With r2SCAN+rVV10 with HSE06 band edges, we obtain for a fluorine substitutional on oxygen (F_{O}) in C₁₀H₈Dy₂N₄O₁₄S (C2/c, #15) (Wyckoff position 8f (0.24, 0.4, 0.68), chemical potentials set by the host's decomposition products) (remark: further charges may be stable) a formation energy in the +1 charge state with the Fermi level at the valence band maximum of -1.25 eV.
With r2SCAN with HSE06 band edges, we obtain for a tin substitutional on bismuth (Sn_{Bi}) in caesium hexafluorobismuthate (CsBiF₆) (R-3, #148) (under the most favorable growth conditions for the defect) (remark: further charges may be stable) a formation energy in the 0 charge state with the Fermi level at the valence band maximum of 0.96 eV and a formation energy in the -1 charge state with the Fermi level at the valence band maximum of 4.56 eV.
With r2SCAN with HSE06 band edges, we obtain for a vacancy on the sulfur sublattice (V_{S}) in CuHg₂InS₄ (Pmn2₁, #31) (Wyckoff site 2a, (x, y, z) = (0, 0.16, 0.65), atomic chemical potentials minimizing the defect formation energy) (remark: further charges may be stable) a formation energy in the +2 charge state with the Fermi level at the valence band maximum of 0.59 eV, a formation energy in the 0 charge state with the Fermi level at the valence band maximum of 1.16 eV and a formation energy in the -1 charge state with the Fermi level at the valence band maximum of 2.36 eV.
Calculations on a vacancy on the molybdenum sublattice (V_{Mo}) in molybdenum(IV) telluride (MoTe₂) (P-6m2, #187) (Wyckoff site 2h, x = 1/3, y = 2/3, z = 0.32, optimal growth conditions for forming this defect) with r2SCAN+rVV10 with HSE06 band edges (remark: further charges may be stable) yield a formation energy in the +2 charge state with the Fermi level at the valence band maximum of 1.87 eV, a formation energy in the +1 charge state with the Fermi level at the valence band maximum of 2.28 eV, a formation energy in the 0 charge state with the Fermi level at the valence band maximum of 2.69 eV, a formation energy in the -1 charge state with the Fermi level at the valence band maximum of 3.43 eV and a formation energy in the -2 charge state with the Fermi level at the valence band maximum of 4.40 eV.
With r2SCAN with HSE06 band edges, we obtain for Se on In's site in chalcopyrite CuInSe2 (I-42d) (in the growth that favours it most) a formation energy in the +1 charge state with the Fermi level at the valence band maximum of 0.94 eV, a formation energy in the 0 charge state with the Fermi level at the valence band maximum of 1.34 eV, a formation energy in the -1 charge state with the Fermi level at the valence band maximum of 2.01 eV and a formation energy in the -2 charge state with the Fermi level at the valence band maximum of 3.22 eV.
With r2SCAN with HSE06 band edges, we obtain for O vacancy in Li5AlO4 (Pbca) (site 8c at 0.23 0.24 0.75, in the growth that favours it most) (remark: further charges may be stable) a formation energy in the +2 charge state with the Fermi level at the valence band maximum of -5.19 eV, a formation energy in the +1 charge state with the Fermi level at the valence band maximum of -2.66 eV and a formation energy in the 0 charge state with the Fermi level at the valence band maximum of 1.02 eV.
Calculations on a chlorine substitutional on oxygen (Cl_{O}) in CH₁₀AlFN₂O₆P₂ (Cmcm, #63) (Wyckoff position 8g (0.17, 0.61, 0.25), in equilibrium with the host's decomposition products) with r2SCAN+rVV10 with HSE06 band edges yield a formation energy in the +1 charge state with the Fermi level at the valence band maximum of -2.04 eV, a formation energy in the 0 charge state with the Fermi level at the valence band maximum of 2.51 eV and a formation energy in the -1 charge state with the Fermi level at the valence band maximum of 6.73 eV.
With r2SCAN+rVV10 with HSE06 band edges, we obtain for a phosphorus interstitial (Pᵢ) in AsIn₂P (I-42d, #122) (under the most favorable growth conditions for the defect) a formation energy in the +1 charge state with the Fermi level at the valence band maximum of 2.09 eV, a formation energy in the 0 charge state with the Fermi level at the valence band maximum of 2.78 eV and a formation energy in the -1 charge state with the Fermi level at the valence band maximum of 3.78 eV.
With r2SCAN with HSE06 band edges, we obtain for a titanium interstitial (Tiᵢ) in strontium titanium oxide (SrTiO₃) (P4mm, #99) (under the most favorable growth conditions for the defect) (remark: further charges may be stable; By its imaginary polar vibration the perfect crystal would distort at 0 K, and these numbers are for the undistorted form) a formation energy in the +4 charge state with the Fermi level at the valence band maximum of -8.01 eV and a formation energy in the +3 charge state with the Fermi level at the valence band maximum of -5.46 eV.
With r2SCAN with HSE06 band edges, we obtain for a sulfur interstitial (Sᵢ) in SSe₄Zn₅ (R3m, #160) (under the most favorable growth conditions for the defect) a formation energy in the +2 charge state with the Fermi level at the valence band maximum of 2.32 eV, a formation energy in the +1 charge state with the Fermi level at the valence band maximum of 2.14 eV, a formation energy in the 0 charge state with the Fermi level at the valence band maximum of 1.98 eV and a formation energy in the -2 charge state with the Fermi level at the valence band maximum of 7.04 eV.
With r2SCAN with HSE06 band edges, we obtain for Mg on Cu's site in 2H-CuScO2 (P63/mmc) (in the growth that favours it most) (remark: further charges may be stable) a formation energy in the +1 charge state with the Fermi level at the valence band maximum of 0.99 eV, a formation energy in the 0 charge state with the Fermi level at the valence band maximum of 3.57 eV and a formation energy in the -1 charge state with the Fermi level at the valence band maximum of 6.10 eV.
Calculations on a magnesium substitutional on copper (Mg_{Cu}) in Cu₃Sb₄Tb₃ (I-43d, #220) (under the most favorable growth conditions for the defect) with r2SCAN with HSE06 band edges (remark: further charges may be stable) yield a formation energy in the +1 charge state with the Fermi level at the valence band maximum of 1.73 eV and a formation energy in the 0 charge state with the Fermi level at the valence band maximum of 2.30 eV.
With r2SCAN with HSE06 band edges, we obtain for a scandium interstitial (Scᵢ) in orthorhombic perovskite yttrium orthoscandate (under the most favorable growth conditions for the defect) (remark: further charges may be stable) a formation energy in the +3 charge state with the Fermi level at the valence band maximum of -8.09 eV, a formation energy in the +2 charge state with the Fermi level at the valence band maximum of -3.85 eV and a formation energy in the 0 charge state with the Fermi level at the valence band maximum of 6.02 eV.
With r2SCAN with HSE06 band edges, we obtain for Al on Sn's site in Cu4CdZnSn2S8 (P-42m) (site 1c at 0 0 0.5, in the growth that favours it most) a formation energy in the 0 charge state with the Fermi level at the valence band maximum of 0.90 eV and a formation energy in the -1 charge state with the Fermi level at the valence band maximum of 0.96 eV.
With r2SCAN with HSE06 band edges, we obtain for antisite copper on the gallium sublattice (Cu_{Ga}) in Cu₂Ga₂SSe₃ (C2, #5) (under the most favorable growth conditions for the defect) (remark: further charges may be stable) a formation energy in the 0 charge state with the Fermi level at the valence band maximum of 0.66 eV, a formation energy in the -1 charge state with the Fermi level at the valence band maximum of 1.41 eV and a formation energy in the -2 charge state with the Fermi level at the valence band maximum of 1.98 eV.
With r2SCAN with HSE06 band edges, we obtain for antisite boron on the sulfur sublattice (B_{S}) in B₂S₆Sr₃ (C2/c, #15) (Wyckoff position 8f (0.22, 0.31, 0.78), at the chemical potential limit most favorable to the defect) (remark: further charges may be stable) a formation energy in the +3 charge state with the Fermi level at the valence band maximum of 1.49 eV, a formation energy in the +2 charge state with the Fermi level at the valence band maximum of 2.04 eV, a formation energy in the 0 charge state with the Fermi level at the valence band maximum of 4.52 eV, a formation energy in the -1 charge state with the Fermi level at the valence band maximum of 7.15 eV and a formation energy in the -2 charge state with the Fermi level at the valence band maximum of 10.43 eV.
Calculations on the hydrogen interstitial (Hᵢ) in HgTe₄Zn₃ (Pmn2₁, #31) (under the most favorable growth conditions for the defect) with r2SCAN+rVV10 with HSE06 band edges yield a formation energy in the +1 charge state with the Fermi level at the valence band maximum of 1.34 eV, a formation energy in the 0 charge state with the Fermi level at the valence band maximum of 2.63 eV and a formation energy in the -1 charge state with the Fermi level at the valence band maximum of 2.97 eV.
Calculations on a nitrogen substitutional on oxygen (N_{O}) in samarium(III) iodate (Sm(IO₃)₃) (P2₁/c, #14) (Wyckoff position 4e at (0.36, 0.66, 0.05), chemical potentials fixed by the host's decomposition products) with r2SCAN with HSE06 band edges yield a formation energy in the +3 charge state with the Fermi level at the valence band maximum of 1.10 eV, a formation energy in the +2 charge state with the Fermi level at the valence band maximum of 1.40 eV, a formation energy in the 0 charge state with the Fermi level at the valence band maximum of 4.86 eV and a formation energy in the -1 charge state with the Fermi level at the valence band maximum of 7.62 eV.
With r2SCAN with HSE06 band edges, we obtain for a magnesium substitutional on aluminum (Mg_{Al}) in AlCu₂InS₄ (I-42m, #121) (under the most favorable growth conditions for the defect) a formation energy in the 0 charge state with the Fermi level at the valence band maximum of 1.01 eV and a formation energy in the -1 charge state with the Fermi level at the valence band maximum of 1.16 eV.
Calculations on a vacancy on the sulfur sublattice (V_{S}) in argyrodite Ag₇PS₆ (Wyckoff site 4a, (x, y, z) = (0.97, 0.97, 0.97), atomic chemical potentials minimizing the defect formation energy) with r2SCAN with HSE06 band edges yield a formation energy in the +2 charge state with the Fermi level at the valence band maximum of -0.43 eV, a formation energy in the 0 charge state with the Fermi level at the valence band maximum of 0.78 eV, a formation energy in the -1 charge state with the Fermi level at the valence band maximum of 3.09 eV and a formation energy in the -2 charge state with the Fermi level at the valence band maximum of 4.97 eV.
Calculations on In on Cd's site in KCdSb (P4/nmm) (in the growth that favours it most) with r2SCAN+rVV10 with HSE06 band edges (remark: further charges may be stable) yield a formation energy in the +1 charge state with the Fermi level at the valence band maximum of -0.08 eV and a formation energy in the 0 charge state with the Fermi level at the valence band maximum of 0.29 eV.
With r2SCAN with HSE06 band edges, we obtain for antisite selenium on the zinc sublattice (Se_{Zn}) in CdSe₄Zn₃ (P-43m, #215) (under the most favorable growth conditions for the defect) (remark: further charges may be stable) a formation energy in the +2 charge state with the Fermi level at the valence band maximum of 0.92 eV, a formation energy in the +1 charge state with the Fermi level at the valence band maximum of 1.07 eV, a formation energy in the 0 charge state with the Fermi level at the valence band maximum of 1.63 eV, a formation energy in the -1 charge state with the Fermi level at the valence band maximum of 3.42 eV and a formation energy in the -2 charge state with the Fermi level at the valence band maximum of 5.07 eV.
With r2SCAN+rVV10 with HSE06 band edges, we obtain for Mg vacancy in MgGa2Se2S2 (R-3m) (in the growth that favours it most) a formation energy in the +1 charge state with the Fermi level at the valence band maximum of 2.49 eV, a formation energy in the 0 charge state with the Fermi level at the valence band maximum of 2.62 eV, a formation energy in the -1 charge state with the Fermi level at the valence band maximum of 3.65 eV and a formation energy in the -2 charge state with the Fermi level at the valence band maximum of 4.89 eV.
Calculations on an indium substitutional on zinc (In_{Zn}) in AlNO₂Zn₂ (Cmc2₁, #36) (chemical potential limit: equilibrium with host decomposition phases) with r2SCAN with HSE06 band edges (remark: further charges may be stable) yield a formation energy in the +1 charge state with the Fermi level at the valence band maximum of -1.44 eV and a formation energy in the -1 charge state with the Fermi level at the valence band maximum of 5.75 eV.